First-principles data

KAu4Sn2 (I4/mcm), (1 1 0) slab by r²SCAN (remark: on (110), C next to Au and K, H to Au) -> dissociative adsorption barrier of gas-phase CH4 (r2SCAN) 1.959 eV, E_a(CH4* dissociation, r2SCAN) 2.08 eV, r2SCAN saddle-point energy for CH4 dissociation 1.96 eV, DFT-r2SCAN energy of side-by-side CH4 dissociation products 1.31 eV